Simulation summary

Within DFT-r2SCAN, Ni7Si3 amorphous alloy (remark: a learned potential made the glass) is found to have a S_vib(300 K) of 3.25 k_B per atom and a zero-point energy (ZPE) of 43.0 meV per atom.
Within PBEsol+DMFT, tetragonal Sc2TaNbGe2 in P-4m2 is found to have a Sommerfeld coefficient of 19.104 mJ/(mol K²).
Within r2SCAN+rVV10, Ba3In2P4 in Pnnm is found to have a phonon entropy Sph(50 K) of 47.7 J/(mol K), a phonon entropy Sph(100 K) of 127.8 J/(mol K), a phonon entropy Sph(200 K) of 251.1 J/(mol K), a phonon entropy Sph(298 K) of 333.0 J/(mol K), a phonon entropy Sph(600 K) of 485.1 J/(mol K) and a phonon entropy Sph(1000 K) of 598.5 J/(mol K).
Within DFT-r2SCAN, AuSn2 with Co on 4 of 8 Au sites (remark: it fails the test of stability) is found to have a relative volume change upon formation from the pure elements of -4.29 %, an enthalpy of formation of -0.0568 eV/atom and an energy relative to competing phases of 0.0330 eV/atom.